DFT results

| crystal | space group | theory | color coordinate L* | a* (CIELAB colour) | b* coordinate in CIELAB colour space | chroma in the CIE L*a*b* colour space |
|---|---|---|---|---|---|---|
| calcium indium germanide CaInGe | C2/m, No. 12 | r2SCAN meta-GGA | 80 | 3 | 0.00 | 3 |
| AcAl2 | P6/mmm | r2SCAN meta-GGA | 76 | -6 | -1 | 6 |
| As8Se3 | R-3m, No. 166 | r2SCAN+rVV10 | 81 | -1 | -3 | 3 |
| intermetallic La2Rh3Au | R-3m, No. 166 | r2SCAN meta-GGA | 79 | 4 | 2 | 4 |
| intermetallic Y2Ru2Al | Immm, No. 71 | r2SCAN meta-GGA | 76 | 2 | -2 | 3 |
| intermetallic Rh3Pt3Sn2 | Pmmm, No. 47 | r2SCAN meta-GGA | 84 | 0.00 | 3 | 3 |
| BaNi8As4 | I4/m | r2SCAN meta-GGA | 77 | 0.00 | 4 | 4 |
| CaSc3 | P-6m2 | r2SCAN meta-GGA | 81 | -3 | 0.00 | 3 |
| strontium rhodium indium arsenide Sr2Rh4InAs3 | P-4m2, No. 115 | r2SCAN meta-GGA | 78 | 1 | 8 | 8 |
| silver palladium oxide AgPdO3 | Cmmm, No. 65 | r2SCAN meta-GGA | 71 | -5 | -1 | 5 |
| Ba2Au3Sn4Ge | P-4m2 | r2SCAN meta-GGA | 79 | 0.00 | 2 | 2 |
| intermetallic Ru5PtAl6 | Immm, No. 71 | r2SCAN meta-GGA | 64 | 0.00 | -8 | 8 |
| intermetallic Sc6RhPd5 | Cmmm, No. 65 | r2SCAN meta-GGA | 71 | 8 | 22 | 23 |
| intermetallic Zr5Ru4Al | P4/mmm, No. 123 | r2SCAN meta-GGA | 78 | 1 | 3 | 3 |
| intermetallic SrY4Pd5 | P4/mmm, No. 123 | r2SCAN meta-GGA | 77 | 3 | 18 | 19 |
| La5IrSe4 | I4/mmm | r2SCAN+rVV10 | 57 | -3 | 1 | 3 |